CaPt3P (I4mm), (100) surface, 6.0 Å film by HSE06 (remark: doubtful: it includes the strain energy of another functional's geometry) → surface energy 1.21 J/m2
BaSrBi (P4/nmm, No. 129) by HSE06 → computed band gap 0.12 eV
NaLiSiF6 (P312, No. 149), at T = 300 K by r2SCAN → frequency below which heat is carried in 100 nm grains (50%) 75 cm-1, frequency below which heat is carried in 100 nm grains (90%) 184 cm-1
amorphous Si51B27Ge22 oxide by r2SCAN with HSE06's shift (remark: a learned potential made the glass) → computed Tauc gap 6.351 eV, refractive index at 633 nm 1.504
Sc4RhPt5 (C2/m, No. 12) by r2SCAN → elastic constant (C46) 5.2 GPa
hexagonal-diamond germanium, (11-20) plane strained biaxially by +2.4% by vdW-DF3-opt2 → energy relative to the unstrained cell 12.02 meV/atom, mean in-plane stress, positive in tension 3.285 GPa
Rb3NaIrO6 (R-3c) by r2SCAN → largest spin moment within a sphere 0.34 μB, best other order less best altermagnet -0.3 meV per magnetic atom
Sc3Zr3Si2P4S24Cl (P1, No. 1) by diffusion Monte Carlo on cohesion (with LDA's fixed nodes) → cohesive energy by diffusion Monte Carlo 4.41 eV per atom
Ti4CdC2P (P-6m2, No. 187) by HISS → volume 13.5 Å³/atom
C4H16ClN8NpO6 (C2/c) by r2SCAN+rVV10 → magnetic moment 0.06 μB/atom
SrMg3Br8 (R-3m, No. 166) by HSE06 → computed least direct gap 5.12 eV, computed band gap with spin-orbit coupling 4.99 eV, computed least direct gap with spin-orbit coupling 4.99 eV
GeSiTe3 (P-31m, No. 162) by r2SCAN+rVV10 → mean Bader charge (Ge) 0.46 e, mean Bader charge (Si) 0.68 e, mean Bader charge (Te) -0.38 e
La2Rh3Sn5 (Cmc2_1, No. 36) by r2SCAN → mean Bader basin volume (La) 21.6 Å³, mean Bader basin volume (Rh) 22.1 Å³, mean Bader basin volume (Sn) 22.7 Å³
Fe6GaGe (P4/mmm, No. 123) by PBEsol → elastic constant C13 177.8 GPa, elastic constant C33 264.7 GPa, elastic constant C44 134.0 GPa, largest spin moment on one atom 2.329 μB, Poisson's ratio (Hill average) 0.319, longitudinal speed of sound in a polycrystal 6.122 km/s
amorphous Si4O5N2, Ir on Si's site, mean over sites by HSE06 (remark: this method failed its lab check in oxides; a learned potential made the glass; HSE06 spreads holes too much in silica) → effective correlation energy U (charge 0) 1.72 eV, effective correlation energy U (charge -1) 1.92 eV
BaAuCu (P-6m2, No. 187), substitutional zinc on the gold site (Zn_{Au}), sublattice concentration 1/8 by r2SCAN → substitution energy 1.10 eV
NiAgGa4 (P4/mmm, No. 123), under uniaxial strain of -1% in the [001] direction by r2SCAN → lattice constant a 4.028 Å, lattice constant c 6.200 Å, density 7.354 g/cm³, mean distance to the nearest neighbour 2.466 Å, shortest distance from Ni to its first shell of neighbours 2.425 Å, longest distance from Ni to its first shell of neighbours 2.425 Å
C12H12N8NiO (P-1, No. 2) by r2SCAN+rVV10 → energy above hull 270 meV/atom, cohesive energy 4.89 eV/atom, density 1.61 g/cm³
GeBrF3 (Cmc2_1, No. 36), at a pressure of 3 GPa by rVV10 → volume 16.9 Å³/atom
Ca2RhCu (P2_1/m, No. 11) by r2SCAN → bulk modulus 47 GPa
Pt2Ag2Au3 (C2/m, No. 12) by r2SCAN → elastic constant (C11) 210 GPa, elastic constant (C12) 120 GPa, elastic constant (C13) 126 GPa, elastic constant (C22) 251 GPa, elastic constant (C23) 137 GPa, elastic constant (C33) 223 GPa
BaYCuCoO5 (P4mm, No. 99), at T = 600 K by r2SCAN+U → median speed (heat carriers along the worst direction) 2.0 km/s, median lifetime (heat carriers along the worst direction) 6.7 ps
ScAl3N4(010) [wurtzite (11-20)]/cubic CdS(110) interface by r2SCAN+rVV10 with HSE06 band edges → valence offset (film less substrate) -0.417 eV, conduction offset (film less substrate) 2.51 eV
K2Zn3O4 (C2/c, No. 15) by r2SCAN → highest polar longitudinal frequency 611 cm-1
Zn2P3Cl (C2/c, No. 15) by r2SCAN+SOC → valence spin splitting 0.00 meV, valence spin splitting coefficient α 0.00 eV Å, conduction spin splitting 0.00 meV, conduction spin splitting coefficient α 0.00 eV Å
FeHfTaO6 (P4_2nm, No. 102) by r2SCAN+U → energy above hull 32 meV/atom, density 8.11 g/cm³, formation energy with spin-orbit coupling -2.993 eV/atom
BeCdSn2As4 (I-4, No. 82) by r2SCAN → volume 25.1 Å³/atom
ordered AlSb0.5As0.5 (I-42d, No. 122) by r2SCAN+rVV10 → mean phonon frequency (Al) 290 cm-1, mean phonon frequency (Sb) 125 cm-1, mean phonon frequency (As) 171 cm-1
Mg2(AsO4)F (Cc, No. 9) by r2SCAN → electron density of states mass 0.46 m_e, effective density of conduction states at 300 K 7.8e+18 per cm³, distance to the next conduction band 1.74 eV, hole mass 11 m_e, hole density of states mass 11 m_e, effective density of valence states at 300 K 9.3e+20 per cm³
La5Al2Sn (I4/mcm) by r2SCAN → states at Fermi level with spin-orbit coupling 0.76 per eV per atom
HfIr3H (R3m, No. 160) by r2SCAN → bulk modulus 283 GPa
manganese selenate (MnSeO4) (Cmcm, No. 63) by r2SCAN+U → electron mass (along a) 0.39 m_e, electron mass (along b) 0.54 m_e, electron mass (along c) 0.61 m_e